Ba4SbAs (space group P4/mmm, no. 123)
functional: r2SCAN+SOC
mean density of states in a window of roughly ±0.2 eV centred on EF: 0.595 states/eV per atom

Zr2BiSb (space group R3m, no. 160), uniaxial [0001] strain of -0.75%
functional: HISS
mean density of states in a window of roughly ±0.2 eV centred on EF: 0.172 states/eV per atom
Fermi velocity averaged over the Fermi surface: 3.142 10⁵ m/s